## Sr2PtBr8 (C2/m)
r²SCAN+rVV10 results
mean atoms-in-molecules (AIM) charge on Sr: 1.61 e
mean atoms-in-molecules (AIM) charge on Pt: 0.65 e
mean atoms-in-molecules (AIM) charge on Br: -0.48 e

## C14H8Cl2FeN5S2 (P-1)
r²SCAN+rVV10 results
calculated band-gap energy: 1.04 eV

## ScRh3Ge2 (P63/mmc)
r²SCAN results
scandium 3d density of states at the Fermi energy per eV per scandium atom: 0.32
rhodium 4d density of states at the Fermi energy per eV per rhodium atom: 0.29
germanium 4s density of states at the Fermi energy per eV per germanium atom: 0.026
germanium 4p density of states at the Fermi energy per eV per germanium atom: 0.23

## GeSeS (I212121)
G₀W₀@r²SCAN results
calculated electronic energy gap Eg in the G0W0 approximation: 3.16 eV

## Cu5AgBe4 (P4mm), spin-orbit: if heavy
r²SCAN with the coupling to phonons results
electronic heat capacity coefficient calculated with r2SCAN, after any correction for spin-orbit interaction: 7.05 mJ/(mol K²)

## Ca6Sn2O (P-3m1)
GGA-PBEsol results
formation energy from the elements: -1.13 eV/atom

## Eu2GdSbO6 (I4/m)
r²SCAN results
mean atomic volume: 14.3 A^3/atom

## Ti3O (P6222), (11-21) surface
r²SCAN results
surface energy γ: 2.23 J/m²

## BaSr3Sb2O (I4mm)
r²SCAN results
Kurtz–Perry effective second-harmonic generation coefficient dKP: 12.4 pm/V
max. d_SHG (all polarizations parallel): 13.9 pm/V
Miller's delta: 0.048 pm/V

## columbite-type magnesium niobate, oxygen vacancy defect, 8d: 0.08, 0.12, 0.59
HSE results
remark: further charges may be stable
trap level Et − Ev (+2/+1): 3.66 eV
trap depth Ec − Et (+2/+1): 1.65 eV
trap level Et − Ev (+1/0): 4.08 eV
trap depth Ec − Et (+1/0): 1.23 eV
trap level Et − Ev (0/-1): 4.13 eV
trap depth Ec − Et (0/-1): 1.18 eV

## face-centered cubic Rh(111)/SiO2(101) [P41212] stack
r²SCAN+rVV10 results
closest atomic contact across the interface: 2.08 Å
interface dipole: -2.38 eV

## SrMg3TiN4 (I41/a), V on Mg's site, site 16f at 0.02 0.41 0.06
r²SCAN with HSE06 band edges results
emission linewidth at 300 K for electron capture by the +3 charge state: 0.56 eV